Simulation summary

formula  space group  system  theory  result
Li3Ag3CuF8  C2/m  -  r2SCAN+U  magnetic moment 0.07 μB per atom
ordered MgTe₀.₂₅Se₀.₅S₀.₂₅  P4̄m2, tetragonal  S monovacancy (VS)  r2SCAN+rVV10 with HSE06 band edges  emission width at 300 K (electron capture at charge +1) 0.52 eV
ZrFe₅  F4̄3m, cubic  -  r2SCAN+rVV10  formation energy -0.12 eV per atom
FePt6Sn  P4/mmm  -  r2SCAN + spin-orbit coupling  magnetic anisotropy constant -0.66 MJ/m³; magnetic anisotropy energy -0.51 meV per magnetic atom
Sc₂MgSn₂  P4/mbm, tetragonal  -  DFT-r2SCAN  quadrupole coupling size (Mg) 0.285 MHz; highest NQR line (Mg) 0.085 MHz; field gradient Vzz (Sn) 14.1 ×10²¹ V/m²; field gradient's asymmetry (Sn) 0.78
Sc₃Fe₂Si₃  Cmcm, orthorhombic  -  DFT-r2SCAN  elastic constant (C11) 221 GPa; elastic constant (C12) 76.9 GPa; elastic constant (C13) 45.2 GPa; elastic constant (C22) 194 GPa; elastic constant (C23) 47.4 GPa; elastic constant (C33) 233 GPa
CaAlAs  Pnma, orthorhombic  -  DFT-r2SCAN  resistivity times mean free path along worst axis 285 ×10⁻¹⁶ Ω m²
CaBi₂O₄  C2/c, monoclinic  (111̄) slab, O-terminated, with Bi, BiO, 2 O, O and Bi beneath, from the bulk band edges  DFT-HSE06  surface ionization energy 6.04 eV
La2Ag2Al3  C2/m  -  DFT-r2SCAN  resistivity times mean free path along worst axis 24.3 ×10⁻¹⁶ Ω m²
ordered Mg₀.₂Zn₀.₈Se₀.₂Te₀.₈  R3m, rhombohedral  at 4 GPa  DFT-r2SCAN  lowest optical phonon at the zone centre (negative if imaginary) 24.41 cm⁻¹; mean electronic relative permittivity 6.969; long-wavelength refractive index (mean over directions) 2.640
BaPd2P4  I4/mmm  (100) surface, 13.6 Å film  rVV10  density of states within about 0.2 eV of the Fermi level 0.209 states/eV per atom
Na2SnBr4  Cmmm  neutral Br vacancy (5-fold site), 28-atom cell, from the pure elements  DFT-HSE06  formation energy 3.20 eV